Calculated properties

B₂HfV₄ (Cmmm, No. 65) | r2SCAN meta-GGA | enthalpy of formation: -0.49 eV/atom